GeNbSi3W [P4mm, #99] by PET-OMat-S (machine-learned potential) -> shear modulus (Hill average) 127.8 GPa, Young's modulus (Hill average) 309.2 GPa, elastic constant C11 282.0 GPa, elastic constant C12 140.2 GPa, elastic constant C13 94.60 GPa, elastic constant C33 376.8 GPa
Br2Cl4Cs2Sn [I4/mmm, #139] by optB88-vdW -> theoretical band gap 1.5 eV
AsH6LiO6 [P31c, #159] by r2SCAN+rVV10 -> energy of formation -1.3 eV per atom
Nb3P4Ta [C2, #5] by GGA-PBE -> energy of formation -1.0 eV per atom
lithium borocarbide (LiBC) [P63/mmc, #194], pressure: 12 GPa by PBE+D3 -> volume 7 Å³ per atom
ClPb2Sb [P3m1, #156] by PET-MAD-S 1.6 (machine-learned potential) -> lowest optical phonon at the zone centre (negative if imaginary) 43.24 cm⁻¹
titanium(IV) oxyhydroxide (TiO(OH)2) [Ima2, #46] by r2SCAN+rVV10 -> density 3.16 g/cm³, energy above competing phases 62 meV/atom, cohesive energy 5.18 eV/atom
MgRbSb [P4/nmm, #129] by r2SCAN+rVV10 -> net moment 0.0 μB per atom
tantalum oxide nitride (TaON) [Pca21, #29] by r²SCAN -> bulk modulus 284 GPa
LiAlTe2 [I-42d] by GGA-PBEsol -> elastic constant C33 40.60 GPa, elastic constant C44 18.46 GPa, Poisson's ratio (Hill average) 0.319, longitudinal speed of sound in a polycrystal 3.373 km/s, transverse speed of sound in a polycrystal 1.740 km/s, elastic Debye temperature 187.7 K
wurtzite indium monoantimonide by HSE -> theoretical band gap 0.0 eV [measured: InSb (cubic, F-43m): band gap 0.18 eV (300 K)]
CdN2 [I4/mmm, #139] by GGA-PBEsol (remark: doubtful) -> hole mass (harmonic mean over directions) 6.558 m_e
Ru: the Ru(0001) surface with 2 C and 2 O added, structure d13577 by PBEsol -> energy from the start -0.46 eV
Ca4In5N4 [I4/mmm] by r2SCAN+rVV10 -> net moment 0.0 μB per atom
LiSc2Ir [Fm-3m] by r²SCAN -> energy of formation -0.7 eV per atom
rubidium auride (RbAu) [Pnma, #62] by the Wannier-Mott model (on r2SCAN's masses and permittivity) -> radius of the exciton by the Wannier-Mott model 15.7 Å, binding energy of the exciton by the Wannier-Mott model 0.064 eV
MgS2Sc [R-3m, #166] by r2SCAN, for the best-conducting or the mean polarisation -> energy of the lowest plasmon for the best-conducting or the mean polarisation 1.93 eV
FHgI [P4/nmm, #129] by r2SCAN+rVV10 -> net moment 0.0 μB per atom
AlNdSi [I41md, #109] by r²SCAN -> volume 22 Å³ per atom
Ra2CuCd [Pmmm] by r²SCAN -> density 6.54 g/cm³, energy above competing phases 50 meV/atom, cohesive energy 2.06 eV/atom, states at Fermi level 0.67 per eV per atom
stishovite (silicon(IV) oxide), (310) slab by r2SCAN+rVV10 -> surface energy 2.0 J/m² [measured: SiO2 (amorphous): mean surface energy 0.26 J/m² (siloxane (Si-O-Si) surface)]
KBOC (K3B6O10Cl) [R3m, #160], gap: HSE06, wavelength: 532, thickness: 500 by r2SCAN with independent particles and HSE06's gap, at long wavelengths -> long-wave refractive index by independent particles 1.56, long-wave birefringence by independent particles 0.039 [measured: size of the birefringence 0.0464 (single crystal, at 1064 nm, minimum deviation)]
Dy2O2Te [I4/mmm], -0.75% biaxial strain in the (001) plane by GGA-PBE -> density of states within about 0.2 eV of the Fermi level 2.612 states/eV per atom, spin polarisation near the Fermi level -94.58 %, largest spin moment on one atom 4.738 μB, energy relative to the unstrained cell 1.301 meV/atom, mean in-plane stress, positive in tension -1.315 GPa
calcium perchlorate (Ca(ClO4)2) [Fddd, #70] by r2SCAN+rVV10 -> density 3.11 g/cm³, energy above competing phases 108 meV/atom, cohesive energy 3.22 eV/atom [measured: Ca(ClO4)2 (Pbca): density 2.65 g/cm³ (298 K)]